Calculated properties

When WNbS4 [P-6m2] is calculated with DFT-LDA, the unit cell volume (6 atoms) is 104.8 Å³ and the volume per atom is 17.47 Å³.
When CsRbLi2HfSe4 [P2] is calculated with r2SCAN meta-GGA, the unit cell volume (9 atoms) is 280.9 Å³.
We ran r2SCAN meta-GGA on Sc4AlN5 [I4/m] and found that its cell volume V (20 atoms) is 217.9 Å³.
We ran DFT (PBEsol) on GaAlN2 [Cm] and found that its unit-cell volume is 261.9 Å³, its number of formula units Z is 6 and its volume per atom is 10.91 Å³.
When GaAl31N32 [P-43m] is calculated with r2SCAN meta-GGA, the unit cell volume is 669.4 Å³, the number of atoms in the cell is 64 and the volume per atom is 10.46 Å³.
When MgZnBe2Te4 [I-4] is calculated with HSEsol, the volume of the conventional unit cell is 413.6 Å³ and the number of formula units Z is 2.
When KLi3 [Fm-3m] is calculated with r2SCAN meta-GGA, the volume of the unit cell is 528.7 Å³ and the number of formula units Z is 4.
We ran SevenNet-l3i5 (machine-learned potential) on Ir2CoAl4 [R-3m] and found that its cell volume (hexagonal axes) is 308.3 Å³ and its number of formula units Z is 3.
We ran r2SCAN meta-GGA on LiNdPb6 [P4/mmm] and found that its volume of the conventional unit cell (Z = 1) is 229.6 Å³.
We ran HISS on La2GaNiO6 [R-3] and found that its unit cell volume (hexagonal axes, Z = 3) is 342.9 Å³.
We ran HSE06 hybrid DFT on CaCu [Cmcm] and found that its conventional cell volume (Z = 4) is 198.0 Å³ and its volume per atom is 24.75 Å³.
We ran PET-OMAD-S+D3(BJ) (machine-learned potential) on rock-salt BaS [Fm-3m] and found that its cell volume V is 246.0 Å³ and its number of atoms in the cell is 8.
When Se2S [C2] is calculated with PBE+D3(BJ), the volume of the unit cell is 143.3 Å³ and the number of atoms in the cell is 6.
We ran EAM (force field) on Fe2PtNi9 [P-3m1] and found that its conventional cell volume is 132.8 Å³, its number of atoms in the cell is 12 and its volume per atom is 11.07 Å³.
We ran r2SCAN meta-GGA on Mg3Hf2In3 [P4/mmm] and found that its unit-cell volume (8 atoms) is 175.8 Å³.
When Mg2Cu2SbP [Pmc2_1] is calculated with r2SCAN meta-GGA, the unit cell volume is 205.9 Å³ and the number of atoms in the cell is 12.
We ran r2SCAN meta-GGA on MnMoN2 [Pbcm] and found that its unit cell volume (16 atoms) is 160.8 Å³.
When Ba3CaHf2S8 [P-3m1] is calculated with DFT (PBEsol), the unit cell volume is 401.2 Å³ and the number of atoms in the cell is 14.
When V4SiAs4 [P4/mcc] is calculated with r2SCAN+rVV10, the cell volume is 286.7 Å³, the number of formula units Z is 2 and the volume per atom is 15.93 Å³.
We ran rSCAN on tetragonal BaC2 [I4/mmm] and found that its unit cell volume is 139.1 Å³, its number of formula units Z is 2 and its volume per atom is 23.18 Å³.
When Ru6Cu2IrCo6 [Cm] is calculated with PET-OMat-S (machine-learned potential) (remark: not the ground state), the volume of the conventional unit cell (30 atoms) is 377.1 Å³ and the volume per atom is 12.57 Å³.
When Ag3TaSe4 [P-43m] is calculated with r2SCAN+rVV10, the unit cell volume is 232.8 Å³ and the number of formula units Z is 1.
We ran r2SCAN meta-GGA on LiF [P6_3/mmc] and found that its unit-cell volume is 37.27 Å³, its number of atoms in the cell is 4 and its volume per atom is 9.317 Å³.
When BaPdAl [I4_1md] is calculated with r2SCAN meta-GGA, the volume of the unit cell (12 atoms) is 330.6 Å³.